Simulation summary

Ba₃W₂O₉ [R3̄c] by r2SCAN → static-lattice bulk modulus 76 GPa, K(T = 0 K) 73 GPa, K(T = 300 K) 66 GPa, Cp(300 K) 286 J/(mol K), gravimetric heat capacity (T = 300 K) 0.309 J/(g K)